DFT results

HSE06+SOC predicts that electron transport in CaSn2Se3 (space group #71) has a Seebeck coefficient S at T = 600 K and doping concentration 1e+18 cm⁻³ of -536 uV/K, a Seebeck coefficient S at T = 600 K and doping concentration 1e+19 cm⁻³ of -343 uV/K, a Seebeck coefficient S at T = 600 K and doping concentration 1e+20 cm⁻³ of -178 uV/K and a Seebeck coefficient S at T = 600 K and doping concentration 1e+21 cm⁻³ of -60 uV/K. r²SCAN+rVV10 shifted to the HSE06 gap gives BeCl2·4H2O (space group #14) a direct absorption onset at α = 1 μm⁻¹ of 7.00 eV, a calculated energy difference ΔE (absorption onset minus band gap) of 0.11 eV, a direct absorption onset at α = 10 μm⁻¹ of 7.71 eV, a linear absorption coefficient (direct transitions, 589 nm) of 0.00 per μm and an ideal solar conversion efficiency of a 0.5 micron thick PV cell without phonon-assisted absorption of 0.0 %. r2SCAN meta-GGA gives Sm2MoO6 (space group C2/c) a mean onsite force constant of the samarium atoms of 216 N/m, a mean onsite force constant of the molybdenum atoms of 781 N/m and a mean onsite force constant of the oxygen atoms of 215 N/m. GAM gives the Nb8Ru(101) surface (space group #139) (6.1 Å film) a near-Fermi-level density of states (DOS, window half-width ≈ 0.2 eV) of 1.163 states/eV per atom.